First-principles data

- Cs2MnFeCl6 (P-3m1): r2SCAN+U+rVV10 enthalpy of formation -1.86 eV/atom
- AlSeCl (P2$_1$/c, No. 14): r2SCAN+rVV10 enthalpy of formation -1.37 eV/atom
- intermetallic AuGa (Pnma, No. 62): r²SCAN enthalpy of formation -0.22 eV/atom
- ScRhB (scandium rhodium boride) (P$\bar{6}$2m, No. 189): r²SCAN enthalpy of formation -0.84 eV/atom
- δ-Al3Ni2 (P-3m1): SevenNet-l3i5 (machine-learned potential) enthalpy of formation -0.65 eV/atom [observed: formation enthalpy -282.4 kJ/mol (hexagonal, 298 K)]
- Th$_2$ScH$_6$ (thorium scandium hydride) (I4/mmm, No. 139): r2SCAN+rVV10 enthalpy of formation -0.62 eV/atom
- LaScO$_3$ (lanthanum scandium oxide) (P$\bar{6}$m2, No. 187): LDA enthalpy of formation -3.56 eV/atom
- Be(SeCN)$_2$ (Fdd2, No. 43): r2SCAN+rVV10 enthalpy of formation 0.00 eV/atom
- half-Heusler LiCdSb: HSE06 enthalpy of formation -0.39 eV/atom
- MnO2 (C2/m): r2SCAN+U enthalpy of formation -1.80 eV/atom [observed: MnO2 (phase not stated): formation enthalpy -1.795 eV/atom (298 K)]
- Sr2PdTiO6 (P-62c): r²SCAN enthalpy of formation -2.54 eV/atom
- Na5AlS4 (P-42m): HSE06 enthalpy of formation -1.21 eV/atom
- HgCrF$_8$ (mercury chromium fluoride) (Cmmm, No. 65): r2SCAN+rVV10 enthalpy of formation -1.94 eV/atom
- Li$_3$MgNpO$_6$ (lithium magnesium neptunium oxide) (C2, No. 5): r²SCAN enthalpy of formation -2.55 eV/atom
- AcMnSi (actinium manganese silicide) (P4/nmm, No. 129): r²SCAN enthalpy of formation -0.53 eV/atom
- NbMoTe$_2$Se$_2$ (P$\bar{6}$m2, No. 187): rev-vdW-DF2 enthalpy of formation -0.57 eV/atom